Compound & Space group & System & Method & Remark & Electron effective mass [m_e] \\
\hline
KFeCr2O8 & P-3, trigonal & - & r2SCAN+U & - & 3.10 \\
BaBiBSe4 & P2_1/m, monoclinic & - & r2SCAN+rVV10 & - & 0.55 \\
BaSrMgAsP & Cmc2_1, orthorhombic & - & r2SCAN+rVV10 & - & 0.40 \\
K3RhClF5 & Cm, monoclinic & - & LDA & doubtful & 3.73 \\
C12H14N2O & P-1, triclinic & - & r2SCAN+rVV10 & - & 3.50 \\
MgRhOsO6 & P4_2nm, tetragonal & - & r2SCAN & - & 0.99 \\
InAlN2 & P3m1, trigonal & ε_[0001] = +1.5%, uniaxial & LAK & - & 0.19 \\
Sc3O3N & P2_1/m, monoclinic & - & r2SCAN & - & 0.49 \\
RbAlCl4 & Pnma, orthorhombic & - & r2SCAN+rVV10 & - & 0.43 \\
CdSbO3 & R3 & - & TM & - & 1.12 \\
Ac4N2TeSeI2 & Cm, monoclinic & - & r2SCAN+D3(BJ) & - & 0.39 \\
CsRbTlInO4 & P2/m & - & TASK & - & 0.40 \\
FrMnAs & P4/nmm, tetragonal & - & r2SCAN+rVV10 & - & 0.19 \\
Y2VSbO8 & I-4m2, tetragonal & - & PBEsol & - & 0.95 \\
SrF4 & C2/m, monoclinic & - & r2SCAN & - & 7.60 \\
NaUO2Br2 & Amm2 & - & r2SCAN+U & - & 9.10 \\